Compound  Symmetry  Case  Functional  Result
Y₂RuAl₃  P6₃/mmc, #194  -  r2SCAN meta-GGA  ⟨V_Bader⟩(Y) 16.1 Å3; ⟨V_Bader⟩(Ru) 31.9 Å3; ⟨V_Bader⟩(Al) 17.0 Å3
NaAgCdSeS  P3m1  +3% uniaxial strain along [1-100]  DFT (PBEsol)  strain energy E_s 2.767 meV/atom; applied uniaxial stress (σ > 0 for tension) 1.459 GPa